{"formula": "Ti3Mg5", "sg": "Pmmm", "case": "on the lattice of Ti3In5", "xc": "LDA+SOC", "density of states within about 0.2 eV of the Fermi level [states/eV per atom]": 1.176, "largest spin moment on one atom [μB]": 0.064, "largest orbital moment on one atom, in size [μB]": 0.001}
{"formula": "La2PSe", "sg": "Pmmn, no. 59", "xc": "r²SCAN+rVV10", "daylight through a 10 nm film [%]": 71, "width of hyperbolic range [eV]": 0.00, "mean interband ε2 from 800 to 2500 nm": 3.5}
{"formula": "manganese rhodium sulfide (Mn2RhS4)", "sg": "P4_122, no. 91", "xc": "DFT-HSE06", "computed band gap [eV]": 1.03}
{"formula": "hafnium zirconium boride (Hf2ZrB6)", "sg": "P6/mmm, no. 191", "case": "(10-12) surface", "xc": "DFT-r2SCAN", "work function [eV]": 3.94}
{"formula": "Al2TeSe2", "sg": "I4_1md, no. 109", "xc": "r²SCAN+rVV10", "mean on site force constant (Al) [N/m]": 162, "mean on site force constant (Te) [N/m]": 98, "mean on site force constant (Se) [N/m]": 146}
{"formula": "Ga2B2As3Sb", "sg": "P3m1, no. 156", "xc": "DFT-HSE06", "elastic constant C33 [GPa]": 230.7, "elastic constant C44 [GPa]": 44.71, "Poisson's ratio (Hill average)": 0.265, "Vickers hardness (empirical estimate) [GPa]": 7.033, "longitudinal speed of sound in a polycrystal [km/s]": 5.152, "transverse speed of sound in a polycrystal [km/s]": 2.914}
{"formula": "Ga2AlN2Sb", "sg": "Cm", "xc": "DFT-PBEsol", "lattice constant a [Å]": 12.52, "lattice constant b [Å]": 3.164, "lattice constant c [Å]": 5.023, "density [g/cm³]": 5.715, "mean distance to the nearest neighbour [Å]": 2.075, "β of the conventional cell [°]": 112.6}
{"formula": "K3SbSeS3", "sg": "R3c, no. 161", "case": "at 300 K", "xc": "r²SCAN+rVV10", "frequency below which heat is carried in 100 nm grains (50%) [cm-1]": 42, "frequency below which heat is carried in 100 nm grains (90%) [cm-1]": 145}
{"formula": "CuGePTe", "sg": "R3m, no. 160", "case": "(01-12) surface", "xc": "RPBE", "surface energy [J/m²]": 0.13}
{"formula": "TaTiHf4Si4", "sg": "P4/m", "xc": "DFT-PBEsol", "elastic Debye temperature [K]": 422.6}
{"formula": "Pt in place of Au at the interface of Au(001) on β-Ga2O3(100)", "case": "2.83×10¹⁴ per cm²", "xc": "DFT-r2SCAN", "remark": "an idealized interface; this method failed its lab check on Si and Ge", "electron barrier [eV]": 0.18, "hole barrier [eV]": 2.85}
{"formula": "Pd-Pb compound Pd8Pb", "sg": "I4/mmm, no. 139", "case": "double counting: fixed, bands: r2scan, kelvin: 600", "xc": "r²SCAN+DMFT at 600 K with a fixed double counting", "magnetic ions' share of the states at the poorer edge of the gap by DMFT, taken as 0 if there is no gap or a wide band sets it [%]": 0.00}
{"formula": "neodymium cobalt silicide (NdCo3Si2)", "sg": "P6/mmm, no. 191", "case": "(20-21) surface, no spin", "xc": "DFT-r2SCAN", "work function [eV]": 3.91}
{"formula": "cadmium lead oxide (Cd2PbO4)", "sg": "C2/m, no. 12", "xc": "DFT-r2SCAN", "lowest optical phonon at the zone centre (negative if imaginary) [cm⁻¹]": 56.54}
{"formula": "barium plutonium rhenium nitride (Ba3PuRe2N8)", "sg": "P-3m1, no. 164", "xc": "DFT-r2SCAN", "largest spin moment within a sphere [μB]": 3.56}
{"formula": "Hf-Ta-Sn compound HfTa6Sn6", "sg": "P6/mmm, no. 191", "xc": "DFT-r2SCAN", "reflectance (450 nm) [%]": 48, "reflectance (550 nm) [%]": 50, "reflectance (633 nm) [%]": 53, "reflectance (650 nm) [%]": 54}